Simulation summary

| Formula | Space group | Method | Remark | Result |
|---|---|---|---|---|
| orthorhombic bismuth manganese trioxide | - | PBE | - | total spin moment 0.00 μB/formula unit |
| KLiSe3 | Cmc21, orthorhombic | PBE | - | net moment per formula unit 0.00 μB |
| Mg2(SO4)S | P-1, triclinic | r2SCAN+rVV10 | - | net magnetic moment 0.00 μB per formula unit |
| MgZnSi2P4 | I-4, tetragonal | HSE06 | - | magnetic moment 0.00 μB per formula unit |
| GdSc22TiTe12S24 | Pm | r2SCAN+rVV10 | the magnetic order is undecided | total magnetic moment per formula unit 8.00 μB |
| HfGeTe4 | Cmc21, orthorhombic | r2SCAN+D4 | - | magnetic moment per formula unit 0.00 μB |
| TaFe2B | Cmcm, orthorhombic | PBEsol | other calculations of this phase find no net moment | net magnetic moment 2.36 μB/formula unit |
| Mn7In2O6 | C2/m, monoclinic | optPBE-vdW | another spin order may be lower | total spin moment 28.03 μB/formula unit |
| Mn2FeGe | P4/mmm, tetragonal | r²SCAN | - | magnetic moment per formula unit 0.00 μB |
| half-Heusler TiPtSn | - | r2SCAN+rVV10 | - | total magnetic moment 0.00 μB per formula unit |
| NiIr2Cu | P4mm, tetragonal | r²SCAN | - | total magnetic moment per formula unit 0.51 μB |
| Ra3GaSbO7 | I4mm, tetragonal | r²SCAN | - | total magnetic moment 0.00 μB/formula unit |